| crystal | symmetry | system | theory | result |
|---|---|---|---|---|
| Ba$_2$InO$_3$Br | P4/nmm, #129 | +2% (001) biaxial strain, out-of-plane dimension fixed | r2SCAN | frequency of the lowest Γ-point optical mode (negative values denote imaginary frequencies) 36.06 cm⁻¹; average high-frequency dielectric constant 3.952; orientationally averaged refractive index in the long-wavelength limit 1.988 |
| δ-Al$_3$Ni$_2$ | - | uniaxial strain ∥ [11$\bar{2}$0]: -2% | MACE-MPA-0 (machine-learned potential) | frequency of the lowest Γ-point optical mode (negative values denote imaginary frequencies) 181.7 cm⁻¹ |
| BN (boron nitride) | P$\bar{6}$m2, #187 | - | GFN1-xTB (tight binding) | frequency of the lowest Γ-point optical mode (negative values denote imaginary frequencies) 11.80 cm⁻¹ |
| Na$_4$CdN$_2$ | R$\bar{3}$m, #166 | - | PET-OMAD-S (machine-learned potential) | frequency of the lowest Γ-point optical mode (negative values denote imaginary frequencies) 122.9 cm⁻¹ |
| LaLu$_2$Cu | P4mm, #99 | - | BEEF-vdW | frequency of the lowest Γ-point optical mode (negative values denote imaginary frequencies) 74.78 cm⁻¹ |
| ScAg$_2$Ga | P4/mmm, #123 | - | PBEsol | frequency of the lowest Γ-point optical mode (negative values denote imaginary frequencies) 85.15 cm⁻¹ |
| Ga2S2Se | Cc | -1% biaxial strain in the (001) plane | HSE06 | frequency of the lowest Γ-point optical mode (negative values denote imaginary frequencies) 64.90 cm⁻¹ |
| Sc$_3$Se$_2$S$_2$ | C2/m, #12 | +3% (001) biaxial strain, out-of-plane dimension fixed | HSE06 | frequency of the lowest Γ-point optical mode (negative values denote imaginary frequencies) 97.92 cm⁻¹ |